Compound & Space group & Theory & Remark & Total spin moment [μB per formula unit] \\
\hline
KNaMnF6 & P321 & PBE+U & another spin order may be lower & 3.00 \\